1. YTaO4 [I41/amd]: MACE-MPA-0 (machine-learned potential) unit cell volume 364.7 Å³, number of formula units Z 4, volume per atom 15.20 Å³
2. trigonal Sn4Ge7Si [P3m1]: PET-OMAD-S (machine-learned potential) cell volume (12 atoms) 314.9 Å³
3. tetragonal MoZn2Al [P4/mmm]: OFR2 cell volume V (Z = 1) 56.21 Å³
4. GeTe2 [I-42d]: r²SCAN+rVV10 volume of the unit cell 406.1 Å³, number of formula units Z 4, volume per atom 33.84 Å³
5. monoclinic SmRhO3 [P2_1/m]: r²SCAN+rVV10 volume of the unit cell 350.4 Å³, number of formula units Z 6
6. orthorhombic W2IrNi [Pmmm]: r2SCAN conventional cell volume (Z = 1) 56.30 Å³
7. RbNaTl2Br4 [P2/m]: r²SCAN+rVV10 cell volume (8 atoms) 277.4 Å³, volume per atom 34.67 Å³
8. SbAsP2 [P1]: PBE+D3(BJ) unit-cell volume 85.32 Å³, number of formula units Z 1
9. delafossite copper tantalum nitride [R-3m]: LAK volume of the unit cell (hexagonal axes) 153.6 Å³, number of atoms in the cell 12
10. monoclinic Pd4AuAgSn4 [Pm]: r2SCAN cell volume V 195.5 Å³, number of formula units Z 1, volume per atom 19.55 Å³
11. orthorhombic Fr4ZrTe4 [Fmm2]: r2SCAN unit cell volume (Z = 4) 1955 Å³, volume per atom 54.32 Å³
12. In2Al4N3P3 [Cm]: PET-MAD-S 1.6 (machine-learned potential) unit cell volume (Z = 2) 396.5 Å³
13. cubic ZrTi2H4 [Fd-3m]: r2SCAN conventional cell volume 536.5 Å³, number of formula units Z 8, volume per atom 9.580 Å³
14. cubic scandium(III) nitride: PBEsol volume of the unit cell 89.08 Å³, number of atoms in the cell 8, volume per atom 11.13 Å³
15. monoclinic NaBiZr2O6 [C2/m]: r2SCAN volume of the conventional unit cell 330.7 Å³, number of atoms in the cell 20
16. orthorhombic CsAu2P [Cmcm]: PBEsol conventional cell volume (Z = 4) 494.9 Å³
17. monoclinic Ba5Sr3Ca8Si8 [Pm]: r²SCAN+rVV10 cell volume (24 atoms) 760.1 Å³
18. Cu3Au-type Pt3Ni: HSEsol (remark: doubtful) volume of the conventional unit cell (4 atoms) 55.89 Å³
19. tetragonal ZnPtS2 [P4_2/mmc]: HSEsol volume of the unit cell 150.4 Å³, number of formula units Z 2
20. orthorhombic Sc4Si2C [Fmmm]: r2SCAN cell volume V 528.0 Å³, number of atoms in the cell 28
21. monoclinic Lu16HfZr15O56 [Cm]: r2SCAN unit cell volume 2772 Å³, number of atoms in the cell 176
22. cubic Y3InN [Pm-3m]: r2SCAN (remark: doubtful: two programs disagree under PBEsol) volume of the unit cell (5 atoms) 111.3 Å³
23. rhombohedral HfTa2CrC3 [R3m]: r2SCAN (remark: doubtful: a missing or small moment may come from starting with too little spin, or none) cell volume V (hexagonal axes) 250.3 Å³, number of atoms in the cell 21
24. tetragonal W3MoSi8 [P4/mmm]: PBEsol unit cell volume (12 atoms) 160.1 Å³
25. Ba8GaSn2 [C2/m]: r2SCAN unit-cell volume 1006 Å³, number of atoms in the cell 22, volume per atom 45.72 Å³
26. monoclinic YIn2BiTe4 [P2/m]: PET-OMat-S (machine-learned potential) unit cell volume 278.3 Å³, number of atoms in the cell 8
27. AlBN2 [Pc]: PBEsol unit-cell volume (Z = 2) 71.86 Å³
28. tetragonal AlVPd2 [P4/mmm]: HISS volume of the conventional unit cell 55.92 Å³, number of formula units Z 1
29. cubic NiFe [Pm-3m]: PBEsol cell volume 22.07 Å³, number of formula units Z 1
30. cubic BeLaMn12 [Fm-3c]: PBE unit cell volume 1381 Å³, number of atoms in the cell 112, volume per atom 12.33 Å³
31. monoclinic LiCrGe2O6 [C2/c]: r2SCAN volume of the conventional unit cell 445.6 Å³, number of atoms in the cell 40, volume per atom 11.14 Å³
32. orthorhombic SnSiO4 [Pmmm]: MACE-MPA-0 (machine-learned potential) unit cell volume 125.2 Å³, number of atoms in the cell 12, volume per atom 10.43 Å³